Simulation summary

rhombohedral LaZr3C2N2 (space group R-3m), (01-18) slab by DFT-r2SCAN (remark: on (01−18), nearest to La and N) => energy of dissociatively adsorbed NH3 with adjacent fragments, using the r²SCAN functional -1.45 eV